First-principles data

Q: What does r2SCAN+rVV10 give for Pm-3m ZrRu(111) on I4/mcm Zr2Ni(110)?
A: The interface separation energy is 5.02 J/m², the minimum interfacial distance is 2.35 angstrom and the ΔΦ (ZrRu relative to Zr2Ni) is 0.511 eV.

Q: What does r2SCAN+rVV10 give for cubic PbS (110) with an orthorhombic ScAlO3 (001) overlayer?
A: The interface separation energy is 0.699 J/m², the minimum interfacial distance is 2.48 angstrom and the potential step due to the interface dipole is 0.565 eV.